DFT results

According to r2SCAN+rVV10, amorphous Sn38Zn34Ga28 oxide (remark: a learned potential made the glass) has a density of 6.05 g/cm³.
At the DFT (r2SCAN) level, Ti$_{3}$VN$_{4}$ in Cmmm shows an elastic constant C$_{44}$ of 183 GPa, an elastic constant C$_{55}$ of 235 GPa and an elastic constant C$_{66}$ of 176 GPa.
According to r2SCAN+U+rVV10, CsTlNiI$_{4}$ in P2$_{1}$/m has a Bader partial charge averaged over Cs sites of 0.83 e, a Bader partial charge averaged over Tl sites of 0.63 e, a Bader partial charge averaged over Ni sites of 0.74 e and a Bader partial charge averaged over I sites of -0.55 e.
According to vdW-DF, the point defect $\mathrm{Ga_{Al}}$ in ZrIn$_{2}$Al in I4/mmm (1 in 9) has an electronic density of states near the Fermi level (within about 0.4 eV) of 0.357 states/eV per atom.
According to DFT (r2SCAN), Rb$_{2}$Tl$_{2}$PoO$_{6}$ in C2/m has a splitting of the top two valence bands of 0.84 eV.
According to DFT (r2SCAN), VPt in Pmma has a Bader volume averaged over V sites of 9.8 Å^3 and a Bader volume averaged over Pt sites of 18.8 Å^3.
According to r2SCAN+rVV10 with dielectric-dependent hybrid r2SCAN band edges, AgInSe$_{2}$(110) (I$\bar{4}$2d) with a CdGeAs$_{2}$(110) (I$\bar{4}$2d) overlayer (remark: not checked against measurements) has a valence band lineup (film measured from the substrate) of 0.55 eV and a conduction band lineup (film measured from the substrate) of -0.04 eV.
According to r2SCAN+rVV10 with HSE06 band edges, the point defect $\mathrm{Cu_{Bi}}$ in BiCuO$_{2}$ in P2$_{1}$/m (remark: further charges may be stable) has a Franck–Condon shift for electron capture at charge 0 of 0.32 eV, a mean phonon energy of the q → q − 1 electron-capture transition with q = 0 of 53 meV and a lower limit of the Huang-Rhys parameter for electron capture at q = 0 of 6.1.
At the the study of a defect (r2SCAN, against HSE06's band edges) level, the point defect $\mathrm{Ni_{B}}$ in AgBO$_{2}$ in Cc shows an E$_{f}$(defect) at E$_{F}$ = (E$_{V}$ + E$_{C}$)/2 for the most favorable chemical potentials of 1.24 eV and an E$_{form}$ (lowest-energy defect site, midgap E$_{F}$, growth conditions favouring the defect) of 1.24 eV.
According to r2SCAN+rVV10, BaF$_{2}$(111) (Fm$\bar{3}$m) on a ML MoS$_{2}$ substrate (remark: this method missed its lab check) has a film's static dielectric constant along the surface normal of 7.40.
According to DFT (r2SCAN), Mg$_{5}$Zr$_{3}$ in P4/mmm has a Bader volume averaged over Mg sites of 20.1 Å^3 and a Bader volume averaged over Zr sites of 26.9 Å^3.
At the r2SCAN+U level, BaCrF5 in P212121 shows a constant-volume specific heat capacity at 298 K of 0.516 J/(g K).
At the r2SCAN with HSE06 band edges level, monoclinic LaBO$_{3}$ shows a p-type pinning level above the valence band edge of 0.98 eV and an n-type doping limit below the CBM of 1.43 eV.
At the PET-OMAD-S (machine-learned potential) level, In5AuAlN7 in R3m shows a volume of 11.9 Å^3/atom.
At the DFT (r2SCAN) level, Rh$_{2}$TiAl in I4/mmm shows an electric field gradient (EFG) V$_{zz}$ at aluminum nuclei of -0.09 ×10²¹ V/m², an asymmetry parameter of the electric field gradient at Al of 0.00, an absolute value of eQV_zz/h at the aluminum nucleus of 0.333 MHz and a highest Al NQR frequency of 0.100 MHz.
According to r2SCAN+rVV10, Ta$_{2}$C(01$\bar{1}$1) (P$\bar{3}$m1) on a Cu$_{2}$CdSiTe$_{4}$(103) (I$\bar{4}$2m) substrate (remark: this method failed a lab check: work of separation) has a work of separation of 1.86 J m⁻².
According to DFT (r2SCAN), CaAu in Cmcm has a single-axis rms displacement u$_{rms}$ (Ca, 0 K) of 0.055 Å and a single-axis rms displacement u$_{rms}$ (Au, 0 K) of 0.038 Å.
According to DFT (r2SCAN), Rb2K5Au3O2 in I4/mmm has a band gap E$_{g}$ neglecting spin-orbit coupling (r2SCAN) of 0.79 eV.
According to DFT (r2SCAN), PbHgS$_{2}$ in P3m1 has an orientationally averaged effective hole mass (harmonic average) of 0.722 mₑ.
According to r2SCAN+rVV10 and HSE06, Y$_{6}$CoBr$_{10}$ in P$\bar{1}$ has a high-frequency dielectric constant ε$_{∞}$ of 5.13, an ionic dielectric constant ε$_{ion}$ of 3.29, an index of refraction (n) of 2.27, a birefringence of 0.191, a R (below E$_{g}$) of 0.150 and an electronic polarisability of 70.9 Å³ per formula unit.
At the r2SCAN + SOC level, YIn$_{3}$S$_{6}$ in P2$_{1}$/m shows a σ/τ (undoped, best-conducting axis, 900 K) of 0.00051 ×10¹⁸ per Ω m s, a σ$_{2}$/τ (undoped, 900 K) of 0.00049 ×10¹⁸ per Ω m s and a σ/τ (no doping, third principal direction, T = 900 K) of 0.00020 ×10¹⁸ per Ω m s.
According to DFT (r2SCAN), Ti$_{2}$GeN in P6$_{3}$/mmc has a ρ (I ∥ a) at 300 K of 15 μΩ-cm and a c-axis resistivity at 300 K of 42 μΩ-cm.
According to hybrid DFT (HSE06), HfRuTiSi$_{2}$ in I$\bar{4}$m2 has a lowest q = 0 optical phonon frequency ν$_{opt}$ (minus sign if imaginary) of 111.4 cm⁻¹.
According to HSE06 + SOC, electrons as charge carriers in Y$_{4}$Al$_{4}$O$_{11}$ in Pm has a thermopower at 300 K for a doping level of 1e+18 cm⁻³ of -603 uV/K, a thermopower at 300 K for a doping level of 1e+19 cm⁻³ of -405 uV/K, a thermopower at 300 K for a doping level of 1e+20 cm⁻³ of -214 uV/K and a thermopower at 300 K for a doping level of 1e+21 cm⁻³ of -62 uV/K.
At the DFT (LDA) level, C$_{4}$H$_{6}$Cl$_{10}$Ge$_{4}$ in P$\bar{1}$ (+1% uniaxial strain along [010], other dimensions held) shows a theoretical E$_{gap}$ of 3.95 eV.
At the DFT (r2SCAN) level, ScZrGa$_{3}$ in Cmcm shows an E$_{form}$ of -0.63 eV atom⁻¹.
According to hybrid DFT (HSE06), the point defect $\mathrm{V_{Te}}^{×}$ (next to 6 Y) in CaY$_{2}$Te$_{3}$ in P$\bar{3}$m1 (24-atom cell) has an electronic density of states near the Fermi level (within about 0.4 eV) of 0.433 states/eV per atom.
According to DFT (r2SCAN), ordered Fr$_{3}$OI$_{0.5}$Br$_{0.5}$ in P$\bar{6}$m2 has a density of 6.198 g/cm³, an average nearest-neighbour interatomic distance of 3.129 Å, a unit-cell edge length a of 8.196 Å, a lattice constant c of 7.263 Å, an I–neighbour distance averaged over the 12 closest atoms of 4.252 Å and a Br–neighbour distance averaged over the 12 closest atoms of 4.250 Å.
At the DFT (LDA) level, Ir$_{8}$Li$_{3}$CuGe$_{4}$ in I4/mmm shows a theoretical E$_{gap}$ of 0.00 eV.
According to DFT (r2SCAN), Rb$_{5}$CuO$_{2}$(CO$_{3}$) in Pmm2 has a splitting of the top two valence bands of 0.05 eV.
According to DFT (r2SCAN), Ca$_{2}$NiCu$_{3}$Sb$_{4}$ in P$\bar{4}$m2 has an unscreened Drude ħω_p of 4.23 eV, a minimum unscreened plasma energy over polarizations of 3.28 eV, an energy of the lowest plasmon mode of 14.15 eV, a solar energy absorption of an opaque layer of 43 %, a visible transmittance T$_{vis}$ at a film thickness of 10 nm of 31 % and a hyperbolic bandwidth of 0.30 eV.
At the hybrid DFT (HSE06) level, ordered Mg$_{0.5}$Zn$_{0.5}$BeS$_{2}$ in P$\bar{4}$2m (+2% biaxial strain in the (001) plane) shows a theoretical minimum direct band gap of 4.202 eV, an E$_{strain}$ of 4.787 meV per atom and a mean in-plane stress (negative in compression) of 2.130 GPa.